Simulation summary

When MoRe2Te4 (P1) is calculated with r²SCAN+rVV10, the cell volume V (14 atoms) is 352.2 Å³.
We ran DFT-PBEsol on monoclinic TiNb4N5 (C2/m) and found that its unit cell volume is 205.2 Å³ and its number of atoms in the cell is 20.
We ran DFT-r2SCAN on MgTa2Ru3 (P-3m1) and found that its unit cell volume is 91.56 Å³, its number of atoms in the cell is 6 and its volume per atom is 15.26 Å³.
When orthorhombic CdZnO2 (Pmc2_1) is calculated with DFT-PBE, the cell volume is 115.4 Å³ and the number of formula units Z is 2.
When rhombohedral BaIrF6 (R-3m) is calculated with AM05, the cell volume V (hexagonal axes) is 357.0 Å³ and the number of formula units Z is 3.
We ran DFT-HSE06 on MgSn3N4 (Pm-3m) and found that its unit cell volume is 101.0 Å³ and its number of formula units Z is 1.
We ran DFT (LDA) on cubic ScRh2In (Fm-3m) and found that its conventional cell volume (Z = 4) is 250.4 Å³.
We ran HSE06+D3 on orthorhombic AgMg2GaSe4 (Pmn2_1) and found that its unit cell volume (Z = 2) is 394.6 Å³ and its volume per atom is 24.66 Å³.